Calculated properties

YCuS$_{2}$ (P2/m)
functional: DFT (r2SCAN)
elastic constant C$_{11}$: 139 GPa
elastic constant C$_{12}$: 47.1 GPa
elastic constant C$_{13}$: 38.1 GPa
elastic constant C$_{22}$: 151 GPa
elastic constant C$_{23}$: 34.6 GPa
elastic constant C$_{33}$: 123 GPa

orthorhombic Ba(H$_{2}$PO$_{4}$)$_{2}$
functional: DFT (r2SCAN)
elastic constant C$_{11}$: 95.0 GPa
elastic constant C$_{12}$: 30.8 GPa
elastic constant C$_{13}$: 46.6 GPa
elastic constant C$_{22}$: 43.8 GPa
elastic constant C$_{23}$: 14.1 GPa
elastic constant C$_{33}$: 72.8 GPa

MgMo$_{3}$S$_{4}$ (P-1)
functional: DFT (r2SCAN)
elastic constant C$_{45}$: -2.3 GPa
elastic constant C$_{46}$: 5.4 GPa
elastic constant C$_{56}$: -1.8 GPa

MnHfTe$_{4}$ (P2/m)
functional: r2SCAN+rVV10
elastic constant C$_{11}$: 68.8 GPa
elastic constant C$_{12}$: 17.1 GPa
elastic constant C$_{13}$: 20.2 GPa
elastic constant C$_{22}$: 74.3 GPa
elastic constant C$_{23}$: 19.9 GPa
elastic constant C$_{33}$: 30.1 GPa